First-principles data

## TaPt2S3TeSe2 in Cm
r²SCAN+D3(BJ) results
N(E) within ~0.4 eV of EF: 0.353 states/eV per atom
highest Γ-point phonon frequency of the simulation cell: 379.9 cm-1
ΔE_mix vs. Cm TaPt2S3Se3 and Cm TaPt2S3Te3: -28.47 meV/atom

## Y2PdAs2 in P63mc
r²SCAN-L results
N(E) within ~0.4 eV of EF: 0.211 states/eV per atom